Ti1 V1 Zn2 (space group #123); DFT (r2SCAN); reflectance at 450 nm 53 %; reflectance at 550 nm 54 %; reflectance at 633 nm 54 %; reflectance at 650 nm 54 %
LaMg6In2 (space group P4/mmm); DFT (r2SCAN); reflectance at 450 nm 76 %; reflectance at 550 nm 70 %; reflectance at 633 nm 72 %; reflectance at 650 nm 72 %
Ru1 Sn2 Zr6 (space group #189); DFT (r2SCAN); reflectance at 450 nm 49 %; reflectance at 550 nm 48 %; reflectance at 633 nm 55 %; reflectance at 650 nm 55 %
Au1 Pt2 W1 (space group #123); DFT (r2SCAN); reflectance at 450 nm 61 %; reflectance at 550 nm 57 %; reflectance at 633 nm 64 %; reflectance at 650 nm 65 %
Ga2 In2 Zn1 (space group #127); DFT (r2SCAN); reflectance at 450 nm 88 %; reflectance at 550 nm 88 %; reflectance at 633 nm 88 %; reflectance at 650 nm 88 %
Ni1 P2 Rh1 Sr1 (space group #119); DFT (r2SCAN); reflectance at 450 nm 34 %; reflectance at 550 nm 36 %; reflectance at 633 nm 46 %; reflectance at 650 nm 50 %
Y8NiTe4Se3 (space group R-3m); r2SCAN+rVV10; reflectance at 450 nm 25 %; reflectance at 550 nm 21 %; reflectance at 633 nm 30 %; reflectance at 650 nm 33 %
Ga1 La1 Sn2 (space group #123); DFT (r2SCAN); reflectance at 450 nm 67 %; reflectance at 550 nm 70 %; reflectance at 633 nm 73 %; reflectance at 650 nm 73 %
Ge3 Ir4 Ta1 Y2 (space group #115); DFT (r2SCAN); reflectance at 450 nm 44 %; reflectance at 550 nm 42 %; reflectance at 633 nm 43 %; reflectance at 650 nm 44 %
In4 Pd1 Zr3 (space group #123); DFT (r2SCAN); reflectance at 450 nm 47 %; reflectance at 550 nm 46 %; reflectance at 633 nm 49 %; reflectance at 650 nm 49 %
Ga2 Pt1 Y8 (space group #12); DFT (r2SCAN); reflectance at 450 nm 48 %; reflectance at 550 nm 53 %; reflectance at 633 nm 56 %; reflectance at 650 nm 56 %
Ga4 Pt1 Rh1 (space group #141); DFT (r2SCAN); reflectance at 450 nm 41 %; reflectance at 550 nm 63 %; reflectance at 633 nm 83 %; reflectance at 650 nm 84 %
Ag4 Mg6 Y1 (space group #187); DFT (r2SCAN); reflectance at 450 nm 66 %; reflectance at 550 nm 64 %; reflectance at 633 nm 65 %; reflectance at 650 nm 67 %
Mn2CoIr (space group I-4m2); DFT (r2SCAN); reflectance at 450 nm 59 %; reflectance at 550 nm 54 %; reflectance at 633 nm 57 %; reflectance at 650 nm 59 %
Ca1 Ir1 Ni1 P2 (space group #119); DFT (r2SCAN); reflectance at 450 nm 40 %; reflectance at 550 nm 49 %; reflectance at 633 nm 48 %; reflectance at 650 nm 48 %
Mn1 Si1 Tb1 (space group #129); DFT (r2SCAN); reflectance at 450 nm 46 %; reflectance at 550 nm 49 %; reflectance at 633 nm 50 %; reflectance at 650 nm 50 %
Ga1 Ir1 Sr1 (space group #129); DFT (r2SCAN); reflectance at 450 nm 37 %; reflectance at 550 nm 50 %; reflectance at 633 nm 54 %; reflectance at 650 nm 55 %
Ir4 Nb1 Si3 Y2 (space group #115); DFT (r2SCAN); reflectance at 450 nm 46 %; reflectance at 550 nm 43 %; reflectance at 633 nm 46 %; reflectance at 650 nm 46 %
B2 C1 S3 Zr6 (space group #12); DFT (r2SCAN); reflectance at 450 nm 42 %; reflectance at 550 nm 38 %; reflectance at 633 nm 37 %; reflectance at 650 nm 36 %
Al1 Sc2 Zr5 (space group #38); DFT (r2SCAN); reflectance at 450 nm 56 %; reflectance at 550 nm 56 %; reflectance at 633 nm 59 %; reflectance at 650 nm 59 %
Ga2 Sc1 Sr1 (space group #123); DFT (r2SCAN); reflectance at 450 nm 55 %; reflectance at 550 nm 57 %; reflectance at 633 nm 59 %; reflectance at 650 nm 58 %
La1 N2 Nb1 (space group #62); DFT (r2SCAN); reflectance at 450 nm 30 %; reflectance at 550 nm 42 %; reflectance at 633 nm 41 %; reflectance at 650 nm 41 %
Ca2PdAg (space group P4/mmm); DFT (r2SCAN); reflectance at 450 nm 55 %; reflectance at 550 nm 72 %; reflectance at 633 nm 76 %; reflectance at 650 nm 77 %
C2 Ge1 Ta4 (space group #63); DFT (r2SCAN); reflectance at 450 nm 50 %; reflectance at 550 nm 55 %; reflectance at 633 nm 56 %; reflectance at 650 nm 56 %
In3 Ir1 Zr12 (space group #123); DFT (r2SCAN); reflectance at 450 nm 54 %; reflectance at 550 nm 59 %; reflectance at 633 nm 61 %; reflectance at 650 nm 61 %
Al1 La1 Ni1 Pt1 (space group #160); DFT (r2SCAN); reflectance at 450 nm 52 %; reflectance at 550 nm 62 %; reflectance at 633 nm 62 %; reflectance at 650 nm 62 %
Sr2IrSnN (space group P4/mmm); DFT (r2SCAN); reflectance at 450 nm 40 %; reflectance at 550 nm 45 %; reflectance at 633 nm 66 %; reflectance at 650 nm 68 %
Pd4SnTe (space group Cmcm); DFT (r2SCAN); reflectance at 450 nm 49 %; reflectance at 550 nm 53 %; reflectance at 633 nm 59 %; reflectance at 650 nm 61 %
Sr2CaPd3Sb4 (space group P-4m2); r2SCAN+rVV10; reflectance at 450 nm 35 %; reflectance at 550 nm 30 %; reflectance at 633 nm 36 %; reflectance at 650 nm 37 %
Cr1 Mn1 P2 Yb1 (space group #119); DFT (r2SCAN); reflectance at 450 nm 40 %; reflectance at 550 nm 43 %; reflectance at 633 nm 42 %; reflectance at 650 nm 43 %
Ca1 In9 Ni2 (space group #191); DFT (r2SCAN); reflectance at 450 nm 68 %; reflectance at 550 nm 68 %; reflectance at 633 nm 72 %; reflectance at 650 nm 72 %
Dy1 Ge2 Rh2 (space group #139); DFT (r2SCAN); reflectance at 450 nm 44 %; reflectance at 550 nm 50 %; reflectance at 633 nm 53 %; reflectance at 650 nm 54 %